compound  symmetry  case  functional  lattice thermal conductivity along the c axis at 300 K (BTE, r2SCAN) [W/m·K]  expt.
SnPb₃Te₄  #166  temperature: 300  r²SCAN+rVV10  1.04  -
MgNb2Co3Sb3  Imm2  temperature: 300  r2SCAN  14.78  -
Zn2SeS  P-4m2  temperature: 300  r2SCAN  17.04  -
SrTeO3  P21/c  temperature: 300  r2SCAN  1.99  -
AlHg₂CuTe₄  #121  temperature: 300, grain: 20  r2SCAN  1.04  -
wurtzite BeO  #186  temperature: 300, grain: 20  r²SCAN+rVV10  390.26  thermal conductivity = 260 W/(m K) (ceramic, 293 K)
TiGe3O8  Cmmm  temperature: 300  r2SCAN  29.31  -
Sn₂TiPb₄TeO₁₃  #4  temperature: 300  r2SCAN  0.96  -
ZnSb₂  #14  temperature: 300  r²SCAN+rVV10  9.02  -
Be₁₀O₇N₂  #156  temperature: 300, grain: 20  r2SCAN  71.44  -
TiGe2O6  P42/mnm  temperature: 300  r2SCAN  20.24  -
Be4Si2CN4  I-4m2  temperature: 300  r²SCAN+rVV10  13.71  -
orthorhombic ZnGeN₂  #33  temperature: 300  r2SCAN  66.70  -